{"formula": "ytterbium(II) bromide", "sg": "Pbcn", "xc": "r2SCAN+rVV10", "B/G ratio": 2.68, "longitudinal wave speed cL [km s⁻¹]": 2.78, "vt [km s⁻¹]": 1.39, "mean sound velocity vm [km s⁻¹]": 1.56, "Debye temperature [K]": 146, "κ_min [W/(m·K)]": 0.31}
{"formula": "BiSb5Sn4", "sg": "I4/mmm", "xc": "r2SCAN+rVV10", "remark": "metallic, and in good metals electrons carry most of the heat", "B/G ratio": 1.92, "longitudinal wave speed cL [km s⁻¹]": 3.71, "vt [km s⁻¹]": 2.06, "mean sound velocity vm [km s⁻¹]": 2.29, "Debye temperature [K]": 222, "κ_min [W/(m·K)]": 0.46}
{"formula": "LaNiCuGaSn", "sg": "P4/nmm", "xc": "DFT (r2SCAN)", "remark": "metallic, and in good metals electrons carry most of the heat", "B/G ratio": 3.19, "longitudinal wave speed cL [km s⁻¹]": 4.23, "vt [km s⁻¹]": 1.99, "mean sound velocity vm [km s⁻¹]": 2.24, "Debye temperature [K]": 248, "κ_min [W/(m·K)]": 0.63}
{"formula": "AlCa4Sn3", "sg": "I4/mcm", "xc": "DFT (r2SCAN)", "remark": "metallic, and in good metals electrons carry most of the heat", "B/G ratio": 1.77, "longitudinal wave speed cL [km s⁻¹]": 4.24, "vt [km s⁻¹]": 2.41, "mean sound velocity vm [km s⁻¹]": 2.68, "Debye temperature [K]": 263, "κ_min [W/(m·K)]": 0.55}
{"formula": "Ba3S5Zr", "sg": "I4/mcm", "xc": "r2SCAN+rVV10", "B/G ratio": 1.71, "longitudinal wave speed cL [km s⁻¹]": 4.15, "vt [km s⁻¹]": 2.38, "mean sound velocity vm [km s⁻¹]": 2.64, "Debye temperature [K]": 257, "κ_min [W/(m·K)]": 0.53}
{"formula": "VAlGe", "sg": "Fdd2", "xc": "DFT (r2SCAN)", "remark": "metallic, and in good metals electrons carry most of the heat", "B/G ratio": 1.25, "longitudinal wave speed cL [km s⁻¹]": 6.55, "vt [km s⁻¹]": 4.07, "mean sound velocity vm [km s⁻¹]": 4.49, "Debye temperature [K]": 548, "κ_min [W/(m·K)]": 1.4}
{"formula": "La4Ir2F", "sg": "Fd-3m", "xc": "DFT (r2SCAN)", "remark": "metallic, and in good metals electrons carry most of the heat", "B/G ratio": 2.66, "longitudinal wave speed cL [km s⁻¹]": 3.19, "vt [km s⁻¹]": 1.59, "mean sound velocity vm [km s⁻¹]": 1.79, "Debye temperature [K]": 173, "κ_min [W/(m·K)]": 0.38}
{"formula": "Ru3ScSn2", "sg": "P-3m1", "xc": "DFT (r2SCAN)", "remark": "metallic, and in good metals electrons carry most of the heat", "B/G ratio": 1.85, "longitudinal wave speed cL [km s⁻¹]": 5.72, "vt [km s⁻¹]": 3.20, "mean sound velocity vm [km s⁻¹]": 3.57, "Debye temperature [K]": 419, "κ_min [W/(m·K)]": 1.1}